{"formula": "tetragonal zirconium dihydride (101)/monoclinic gallium telluride (20-1) stack", "xc": "r²SCAN+rVV10", "shortest distance across [Å]": 2.64, "interface dipole [eV]": -0.0971}